First-principles data

Ba6Mg12Bi11Sb [P31m] / DFT (r2SCAN) / cell volume V (Z = 1) 1025 Å³ / volume per atom 34.18 Å³
Al6P2NAs3 [P31m] / SCAN / volume of the conventional unit cell (Z = 1) 232.0 Å³
Ir3Sb2Te6 [R-3] / DFT (r2SCAN) / unit cell volume (hexagonal axes) 827.3 Å³ / number of atoms in the cell 33 / volume per atom 25.07 Å³
fcc Cu / PW91 / unit cell volume 47.36 Å³ / number of atoms in the cell 4 / volume per atom 11.84 Å³
MoVCrO7 [P-1] / r²SCANh / unit cell volume 276.6 Å³ / number of atoms in the cell 20
Bi2AlIn [Amm2] / MACE-MPA-0 (machine-learned potential) / volume of the unit cell 232.5 Å³ / number of atoms in the cell 8
cubic perovskite NbKO3 / DFT-PBE / unit cell volume (Z = 1) 65.22 Å³
BaCu3Ni3MnP8O28 [P2] / r²SCAN+U / volume of the conventional unit cell (44 atoms) 492.8 Å³ / volume per atom 11.20 Å³
In6GaAlN8 [Pm] / DFT-PBE / cell volume 237.5 Å³ / number of atoms in the cell 16
Nb2Ta2Sr2Ba3O15 [P3m1] / DFT (r2SCAN) / unit cell volume 335.6 Å³ / number of formula units Z 1
Ga4Ti2Lu [I4/mmm] / PET-OMAD-S (machine-learned potential) / unit cell volume 234.7 Å³ / number of atoms in the cell 14 / volume per atom 16.77 Å³
CuCoRu2 [Pmmm] / SevenNet-l3i5 (machine-learned potential) / conventional cell volume (Z = 1) 50.46 Å³ / volume per atom 12.62 Å³
Zn5Cu4Pd [P4/mmm] / DFT-PBEsol / cell volume 125.9 Å³ / number of atoms in the cell 10
NiCoGeSi [Pmmm] / MACE-MPA-0 (machine-learned potential) / unit cell volume (4 atoms) 46.67 Å³ / volume per atom 11.67 Å³
VNbSe4 [P2/m] / r²SCAN+rVV10 / volume of the conventional unit cell 132.2 Å³ / number of atoms in the cell 6
Sn4SiC4Ge [I-4] / DFT-PBE / unit cell volume 339.2 Å³ / number of atoms in the cell 20 / volume per atom 16.96 Å³